Compound  Space group  Method  Result
Ba4SbAsO  Cmcm  r2SCAN+rVV10  c-axis hole mass m_h,c 0.29 mₑ; hole effective mass along the a axis 0.30 mₑ; hole effective mass along [010] 3.2 mₑ
K3Y2AcO6  C2/m  DFT-r2SCAN  hole effective mass along [010] 1.9 mₑ; m_h* (3° from c*) 2.1 mₑ; valence-band hole effective mass at an angle of 3° to a 10 mₑ
Tl2Mo7O22  C2/c  DFT-r2SCAN  m_h* (10° from c*) 3.9 mₑ; valence-band hole effective mass at an angle of 10° to a 6.5 mₑ; hole effective mass along [010] 6.8 mₑ
Zn2CoWO6  R3  r2SCAN+U  m_h (∥ ab) 3.0 mₑ; c-axis hole mass m_h,c 7.7 mₑ
K2LaYTe4  P2/m  r2SCAN+rVV10  hole effective mass along the a axis 0.46 mₑ; hole effective mass along [010] 0.51 mₑ; out-of-plane hole effective mass (⊥ ab) 2.3 mₑ
zircon TbVO4  -  DFT-r2SCAN  m_h (∥ ab) 3.6 mₑ; c-axis hole mass m_h,c 6.9 mₑ
ordered SrZr0.25Ti0.75O3  P4/mmm  DFT-r2SCAN  m_h (∥ ab) 2.1 mₑ; c-axis hole mass m_h,c 2.9 mₑ
MnHfO3  R-3  r2SCAN+U  m_h (∥ ab) 9.1 mₑ; c-axis hole mass m_h,c 3.0 mₑ
Bi4Ti3O12  Aea2  DFT-r2SCAN  hole effective mass along [010] 1.2 mₑ; c-axis hole mass m_h,c 1.3 mₑ
KNiAsF6  P3  r2SCAN+U  m_h (∥ ab) 8.2 mₑ
KNaCd3O4  Cm  DFT-r2SCAN  hole effective mass along [010] 0.89 mₑ; effective hole mass 21° away from the [101] direction 12 mₑ; effective hole mass 3° away from the [10−1] direction 18 mₑ
Li7H5O  Cmcm  DFT-r2SCAN  hole effective mass along the a axis 0.61 mₑ
PbZn4SiTeO10  Pnma  DFT-r2SCAN  c-axis hole mass m_h,c 2.9 mₑ; hole effective mass along the a axis 2.9 mₑ; hole effective mass along [010] 28 mₑ
Ag2PdP2O7  C2/c  DFT-r2SCAN  m_h* (10° from c*) 1.8 mₑ; valence-band hole effective mass at an angle of 10° to a 3.2 mₑ; hole effective mass along [010] 3.5 mₑ
CsLaTeBr2  Cmcm  r2SCAN+rVV10  hole effective mass along [010] 8.0 mₑ; hole effective mass along the a axis 14 mₑ; c-axis hole mass m_h,c 16 mₑ
MgSc2Se4  I-42d  DFT-r2SCAN  m_h (∥ ab) 0.74 mₑ; c-axis hole mass m_h,c 0.33 mₑ